DFT results

compound & space group & system & theory & remark & Sommerfeld coefficient [mJ/(mol K²)] \\
\hline
vanadium ditelluride (VTe2) & P-3m1 & - & PBEsol+DMFT & - & 21.915 \\
FeCo3 & P4/mmm & - & PBEsol+DMFT & not the ground state & 44.36 \\
Pt3Pd2 & P-3m1 & - & PBEsol+DMFT & - & 22.225 \\
Ru2Ni & C2/c & - & PBEsol+DMFT & - & 10.380 \\
WCrB2 & Amm2 & - & PBEsol+DMFT & - & 6.852 \\
La2Pd2PBiO2 & P4mm & at 10 GPa & PBEsol+DMFT & - & 7.040 \\
Fe2CoSi & I4/mmm & - & PBEsol+DMFT & - & 90.28 \\
MgRh3In2 & P-3m1 & - & PBEsol+DMFT & - & 4.020 \\
NbCu2Al & P6_3/mmc & - & PBEsol+DMFT & - & 3.112 \\
Zr2MoGe2 & P4/mbm & (100) biaxial strain, ε = +3% & PBEsol+DMFT & - & 3.555 \\
ordered Hf0.5Zr0.5NbSn (100) & I4mm & 4.0 Å thick film & PBEsol+DMFT & - & 9.990 \\
Rh3Co5 & I-4m2 & - & PBEsol+DMFT & - & 102.00 \\